compound & symmetry & theory & inverse range of the screening [Å⁻¹] \\
\hline
SrY2F8 & C2/m & a fit to the RPA's screening (on r2SCAN's bands) & 1.50 \\
CdZn2S3 & Cc & a fit to the RPA's screening (on r2SCAN's bands) & 1.26 \\
KVCl6 & I-4 & a fit to the RPA's screening (on r2SCAN's bands) & 1.19 \\
elpasolite Cs2NaLuCl6 & Fm-3m & a fit to the RPA's screening (on r2SCAN's bands) & 1.28 \\
AlGeTe & R-3m & a fit to the RPA's screening (on r2SCAN's bands) & 1.13 \\
Rb2Se5 & P212121 & a fit to the RPA's screening (on r2SCAN's bands) & 1.14 \\
SrZr(BO3)2 & R-3 & a fit to the RPA's screening (on r2SCAN's bands) & 1.42 \\